1. FeCo6Ga3 (P21/m): PBEsol longitudinal speed of sound in a polycrystal 5.772 km/s, transverse speed of sound in a polycrystal 2.896 km/s, elastic Debye temperature 431.9 K
2. PbSn2In3Sb3 (R3): HSE06 longitudinal speed of sound in a polycrystal 2.850 km/s, transverse speed of sound in a polycrystal 1.590 km/s, elastic Debye temperature 170.0 K